Compound; Symmetry; Functional; Remark; Bulk modulus [GPa]
PtVS4; P1; r2SCAN+rVV10; -; 43
AlBe3Ni8Si4; R3; r²SCAN; -; 196
CoYSi2; Cmcm; r²SCAN; -; 133
Cu2WTi3; P4/mmm; GGA-PBEsol; -; 156
Fe2Ni3; C2/m; r²SCAN; -; 200
AgPtEuGe2; I-4m2; r²SCAN; not the ground state; 94
Al5Zn2Ag4; C2/m; r²SCAN; -; 94
Ba5As3Br; P63/mcm; r2SCAN+rVV10; -; 34